{"compound": "orthorhombic AlCsF6Pd", "space_group": "Pnma, #62", "method": "r2SCAN", "C_v(50 K) [J/(mol K)]": 52.2, "C_v(100 K) [J/(mol K)]": 99.0, "C_v(200 K) [J/(mol K)]": 158.4, "C_v(298 K) [J/(mol K)]": 187.2, "C_v(600 K) [J/(mol K)]": 213.3, "C_v(1000 K) [J/(mol K)]": 220.5}
{"compound": "tetragonal O6RuSbSc", "space_group": "P42nm, #102", "method": "r2SCAN", "C_v(50 K) [J/(mol K)]": 14.4, "C_v(100 K) [J/(mol K)]": 54.9, "C_v(200 K) [J/(mol K)]": 125.1, "C_v(298 K) [J/(mol K)]": 164.7, "C_v(600 K) [J/(mol K)]": 206.1, "C_v(1000 K) [J/(mol K)]": 216.9}
{"compound": "RbCa(CO3)F", "space_group": "P-62m", "method": "r2SCAN", "C_v(50 K) [J/(mol K)]": 42.0, "C_v(100 K) [J/(mol K)]": 78.4, "C_v(200 K) [J/(mol K)]": 110.6, "C_v(298 K) [J/(mol K)]": 126.7, "C_v(600 K) [J/(mol K)]": 152.6, "C_v(1000 K) [J/(mol K)]": 165.2}
{"compound": "tetragonal GdMo4Na5O16", "space_group": "I41/a, #88", "method": "r2SCAN", "C_v(50 K) [J/(mol K)]": 104, "C_v(100 K) [J/(mol K)]": 257, "C_v(200 K) [J/(mol K)]": 421, "C_v(298 K) [J/(mol K)]": 499, "C_v(600 K) [J/(mol K)]": 595, "C_v(1000 K) [J/(mol K)]": 627}
{"compound": "triclinic BaBiLaNiO6", "space_group": "P1, #1", "method": "r2SCAN+U", "C_v(50 K) [J/(mol K)]": 44, "C_v(100 K) [J/(mol K)]": 105, "C_v(200 K) [J/(mol K)]": 178, "C_v(298 K) [J/(mol K)]": 210, "C_v(600 K) [J/(mol K)]": 238, "C_v(1000 K) [J/(mol K)]": 245}
{"compound": "trigonal O6PtRu2", "space_group": "P-3m1, #164", "method": "r2SCAN", "C_v(50 K) [J/(mol K)]": 15.3, "C_v(100 K) [J/(mol K)]": 51.3, "C_v(200 K) [J/(mol K)]": 117.9, "C_v(298 K) [J/(mol K)]": 159.3, "C_v(600 K) [J/(mol K)]": 204.3, "C_v(1000 K) [J/(mol K)]": 216.9}
{"compound": "orthorhombic yttrium molybdate (Y2Mo3O12)", "space_group": "Pba2, #32", "method": "r2SCAN", "C_v(50 K) [J/(mol K)]": 70, "C_v(100 K) [J/(mol K)]": 162, "C_v(200 K) [J/(mol K)]": 265, "C_v(298 K) [J/(mol K)]": 316, "C_v(600 K) [J/(mol K)]": 384, "C_v(1000 K) [J/(mol K)]": 408}
{"compound": "hexagonal Ba4O9Ta2", "space_group": "P63/m, #176", "method": "r2SCAN", "C_v(50 K) [J/(mol K)]": 94, "C_v(100 K) [J/(mol K)]": 176, "C_v(200 K) [J/(mol K)]": 266, "C_v(298 K) [J/(mol K)]": 309, "C_v(600 K) [J/(mol K)]": 354, "C_v(1000 K) [J/(mol K)]": 366}
{"compound": "scheelite-type strontium tungsten oxide (SrWO4)", "method": "r2SCAN", "C_v(50 K) [J/(mol K)]": 27.6, "C_v(100 K) [J/(mol K)]": 60.6, "C_v(200 K) [J/(mol K)]": 96.0, "C_v(298 K) [J/(mol K)]": 114.0, "C_v(600 K) [J/(mol K)]": 136.8, "C_v(1000 K) [J/(mol K)]": 144.6, "observed": "heat capacity = 125.5 J/(mol K) (298 K)"}
{"compound": "CuInSnSe4", "space_group": "I-4", "method": "r2SCAN+rVV10", "C_v(50 K) [J/(mol K)]": 70.0, "C_v(100 K) [J/(mol K)]": 123.9, "C_v(200 K) [J/(mol K)]": 158.2, "C_v(298 K) [J/(mol K)]": 166.6, "C_v(600 K) [J/(mol K)]": 172.9, "C_v(1000 K) [J/(mol K)]": 173.6}
{"compound": "monoclinic Ca2HfMoO6", "space_group": "P21/c, #14", "method": "r2SCAN+U", "C_v(50 K) [J/(mol K)]": 26, "C_v(100 K) [J/(mol K)]": 83, "C_v(200 K) [J/(mol K)]": 161, "C_v(298 K) [J/(mol K)]": 198, "C_v(600 K) [J/(mol K)]": 234, "C_v(1000 K) [J/(mol K)]": 243}
{"compound": "LiNbO3-type magnesium metastannate (MgSnO3)", "method": "r2SCAN", "C_v(50 K) [J/(mol K)]": 7.5, "C_v(100 K) [J/(mol K)]": 29.0, "C_v(200 K) [J/(mol K)]": 70.0, "C_v(298 K) [J/(mol K)]": 92.5, "C_v(600 K) [J/(mol K)]": 115.0, "C_v(1000 K) [J/(mol K)]": 121.0}
{"compound": "α-gallium sesquioxide (Ga2O3)", "space_group": "R-3c, #167", "method": "r2SCAN", "C_v(50 K) [J/(mol K)]": 8.0, "C_v(100 K) [J/(mol K)]": 30.5, "C_v(200 K) [J/(mol K)]": 70.0, "C_v(298 K) [J/(mol K)]": 92.0, "C_v(600 K) [J/(mol K)]": 114.5, "C_v(1000 K) [J/(mol K)]": 121.0, "observed": "Ga2O3 (β, C2/m): heat capacity = 22 cal/(mol K) (298 K)"}
{"compound": "orthorhombic La3Pt4Zn4", "space_group": "Immm, #71", "method": "r2SCAN", "C_v(50 K) [J/(mol K)]": 141, "C_v(100 K) [J/(mol K)]": 223, "C_v(200 K) [J/(mol K)]": 260, "C_v(298 K) [J/(mol K)]": 267, "C_v(600 K) [J/(mol K)]": 273, "C_v(1000 K) [J/(mol K)]": 274}
{"compound": "ferroelectric rubidium dihydrogen orthophosphate (RbH2PO4)", "method": "r2SCAN", "C_v(50 K) [J/(mol K)]": 33.6, "C_v(100 K) [J/(mol K)]": 58.4, "C_v(200 K) [J/(mol K)]": 88.0, "C_v(298 K) [J/(mol K)]": 109.6, "C_v(600 K) [J/(mol K)]": 152.0, "C_v(1000 K) [J/(mol K)]": 175.2}
{"compound": "BaV2O2F8", "space_group": "P-1", "method": "r2SCAN+rVV10", "C_v(50 K) [J/(mol K)]": 57, "C_v(100 K) [J/(mol K)]": 130, "C_v(200 K) [J/(mol K)]": 214, "C_v(298 K) [J/(mol K)]": 256, "C_v(600 K) [J/(mol K)]": 302, "C_v(1000 K) [J/(mol K)]": 315}
{"compound": "monoclinic S3SiSn", "space_group": "P21/c, #14", "method": "r2SCAN+rVV10", "C_v(50 K) [J/(mol K)]": 33.0, "C_v(100 K) [J/(mol K)]": 63.0, "C_v(200 K) [J/(mol K)]": 94.5, "C_v(298 K) [J/(mol K)]": 108.0, "C_v(600 K) [J/(mol K)]": 120.0, "C_v(1000 K) [J/(mol K)]": 123.0}
{"compound": "Ca6Bi2AsP", "space_group": "P21/c", "method": "r2SCAN+rVV10", "C_v(50 K) [J/(mol K)]": 97, "C_v(100 K) [J/(mol K)]": 173, "C_v(200 K) [J/(mol K)]": 224, "C_v(298 K) [J/(mol K)]": 237, "C_v(600 K) [J/(mol K)]": 246, "C_v(1000 K) [J/(mol K)]": 248}
{"compound": "tetragonal As4BeCdSn2", "space_group": "I-4, #82", "method": "r2SCAN+rVV10", "C_v(50 K) [J/(mol K)]": 63.2, "C_v(100 K) [J/(mol K)]": 120.0, "C_v(200 K) [J/(mol K)]": 167.2, "C_v(298 K) [J/(mol K)]": 182.4, "C_v(600 K) [J/(mol K)]": 195.2, "C_v(1000 K) [J/(mol K)]": 197.6}
{"compound": "scheelite-type NaTcO4", "space_group": "I41/a", "method": "r2SCAN", "C_v(50 K) [J/(mol K)]": 30.0, "C_v(100 K) [J/(mol K)]": 63.6, "C_v(200 K) [J/(mol K)]": 96.6, "C_v(298 K) [J/(mol K)]": 112.8, "C_v(600 K) [J/(mol K)]": 135.6, "C_v(1000 K) [J/(mol K)]": 144.0}
{"compound": "trigonal HgSeSn", "space_group": "P3m1, #156", "method": "r2SCAN+rVV10", "C_v(50 K) [J/(mol K)]": 50.1, "C_v(100 K) [J/(mol K)]": 66.6, "C_v(200 K) [J/(mol K)]": 72.6, "C_v(298 K) [J/(mol K)]": 73.8, "C_v(600 K) [J/(mol K)]": 74.7, "C_v(1000 K) [J/(mol K)]": 74.7}
{"compound": "trigonal CaH6LaNa", "space_group": "P3, #143", "method": "r2SCAN", "C_v(50 K) [J/(mol K)]": 27.0, "C_v(100 K) [J/(mol K)]": 54.0, "C_v(200 K) [J/(mol K)]": 85.5, "C_v(298 K) [J/(mol K)]": 118.8, "C_v(600 K) [J/(mol K)]": 180.9, "C_v(1000 K) [J/(mol K)]": 207.0}
{"compound": "rhombohedral O12P3TaZr", "space_group": "R3c, #161", "method": "r2SCAN", "C_v(50 K) [J/(mol K)]": 48, "C_v(100 K) [J/(mol K)]": 114, "C_v(200 K) [J/(mol K)]": 212, "C_v(298 K) [J/(mol K)]": 274, "C_v(600 K) [J/(mol K)]": 364, "C_v(1000 K) [J/(mol K)]": 400}
{"compound": "YCu3(OH)6Cl3", "space_group": "P-3m1", "method": "r2SCAN", "C_v(50 K) [J/(mol K)]": 72, "C_v(100 K) [J/(mol K)]": 146, "C_v(200 K) [J/(mol K)]": 247, "C_v(298 K) [J/(mol K)]": 306, "C_v(600 K) [J/(mol K)]": 384, "C_v(1000 K) [J/(mol K)]": 416}
{"compound": "tetragonal indium monobismuthide (InBi)", "space_group": "P4/nmm, #129", "method": "r2SCAN+rVV10", "C_v(50 K) [J/(mol K)]": 34.2, "C_v(100 K) [J/(mol K)]": 44.8, "C_v(200 K) [J/(mol K)]": 48.4, "C_v(298 K) [J/(mol K)]": 49.2, "C_v(600 K) [J/(mol K)]": 49.8, "C_v(1000 K) [J/(mol K)]": 49.8}
{"compound": "SnSe", "space_group": "P21/m", "method": "r2SCAN+rVV10", "C_v(50 K) [J/(mol K)]": 26.8, "C_v(100 K) [J/(mol K)]": 41.0, "C_v(200 K) [J/(mol K)]": 47.4, "C_v(298 K) [J/(mol K)]": 48.8, "C_v(600 K) [J/(mol K)]": 49.6, "C_v(1000 K) [J/(mol K)]": 49.8, "observed": "SnSe (orthorhombic, Pnma): heat capacity = 12.7 cal/(mol K) (300 K)"}
{"compound": "rhombohedral C2CaO6Pd", "space_group": "R-3, #148", "method": "r2SCAN", "C_v(50 K) [J/(mol K)]": 28, "C_v(100 K) [J/(mol K)]": 76, "C_v(200 K) [J/(mol K)]": 129, "C_v(298 K) [J/(mol K)]": 158, "C_v(600 K) [J/(mol K)]": 207, "C_v(1000 K) [J/(mol K)]": 231}
{"compound": "triclinic rubidium sesquioxide (Rb4(O2)3)", "space_group": "P1, #1", "method": "r2SCAN", "C_v(50 K) [J/(mol K)]": 110, "C_v(100 K) [J/(mol K)]": 174, "C_v(200 K) [J/(mol K)]": 211, "C_v(298 K) [J/(mol K)]": 224, "C_v(600 K) [J/(mol K)]": 240, "C_v(1000 K) [J/(mol K)]": 246}
{"compound": "orthorhombic strontium metasilicate (SrSiO3)", "space_group": "Pna21, #33", "method": "r2SCAN", "C_v(50 K) [J/(mol K)]": 17.0, "C_v(100 K) [J/(mol K)]": 40.5, "C_v(200 K) [J/(mol K)]": 69.5, "C_v(298 K) [J/(mol K)]": 87.0, "C_v(600 K) [J/(mol K)]": 110.5, "C_v(1000 K) [J/(mol K)]": 119.0, "observed": "SrSiO3 (C2/c): heat capacity = 88.5 J/(mol K) (298 K)"}
{"compound": "CdCl2-type NiCl2", "space_group": "R-3m", "method": "r2SCAN+U+rVV10", "C_v(50 K) [J/(mol K)]": 14.1, "C_v(100 K) [J/(mol K)]": 40.2, "C_v(200 K) [J/(mol K)]": 62.7, "C_v(298 K) [J/(mol K)]": 69.0, "C_v(600 K) [J/(mol K)]": 73.2, "C_v(1000 K) [J/(mol K)]": 74.4, "observed": "heat capacity = 71.68 J/(mol K) (298 K)"}
{"compound": "rhombohedral CdO6Rb2Se2", "space_group": "R-3m, #166", "method": "r2SCAN", "C_v(50 K) [J/(mol K)]": 79, "C_v(100 K) [J/(mol K)]": 140, "C_v(200 K) [J/(mol K)]": 195, "C_v(298 K) [J/(mol K)]": 223, "C_v(600 K) [J/(mol K)]": 257, "C_v(1000 K) [J/(mol K)]": 267}
{"compound": "monoclinic CaSr5Te6", "space_group": "C2/m, #12", "method": "r2SCAN+rVV10", "C_v(50 K) [J/(mol K)]": 156, "C_v(100 K) [J/(mol K)]": 248, "C_v(200 K) [J/(mol K)]": 284, "C_v(298 K) [J/(mol K)]": 293, "C_v(600 K) [J/(mol K)]": 298, "C_v(1000 K) [J/(mol K)]": 299}